First-principles data

crystal  space group  system  theory  remark  result
double perovskite NbAlSr₂O₆  -  uniaxial [111] strain of +2.4%  GLLB-SC  doubtful: the result may have an error that comes from the set-up or the analysis  mean electron mass 1.19 m_e
Zr₂N₂Se  No. 194  -  r2SCAN shifted to the HSE06 gap  -  refractive index at long wavelengths 2.92; electronic permittivity 8.54; refractive index at 589 nm 3.14; birefringence at long wavelengths 0.090; birefringence at 589 nm 0.098; onset of direct absorption at 1 per μm 3.07 eV
W5TaAl2  P-4m2  -  r2SCAN+SOC  -  volume 15.7 Å³/atom
GeO  Pbcm  -  r2SCAN+rVV10  -  energy above hull 278 meV/atom; cohesive energy 4.60 eV/atom; density 4.96 g/cm³